compound, space group, theory, remark, net moment [μB/formula unit]
monoclinic CdHf2O5, No. 9, r²SCAN, -, 0.00
AuClF, I-42d, rev-vdW-DF2, -, 0.00
cubic MgCu3, No. 221, r²SCAN, -, 0.00
tetragonal Li2NpF8, No. 139, r²SCAN, -, 1.00
Heusler Pd2HfGa, -, BEEF-vdW, -, 0.00
Ca2MnCl6, R-3, rev-vdW-DF2, another spin order may be lower, 5.00
tetragonal PbRu2SnO6, No. 123, LDA, doubtful, 0.00
orthorhombic LaYCu2O2Se2, No. 51, HSE06, -, 0.00
tetragonal LaCr2P2, No. 139, r²SCAN+SOC, other calculations of this phase find no net moment, 3.25
orthorhombic PaMnGe, No. 62, r²SCAN, the magnetic order is undecided, 2.00
monoclinic ZrVSe4, No. 12, LDA, -, 1.08
tetragonal BaIrB, No. 129, r²SCAN+rVV10, -, 0.00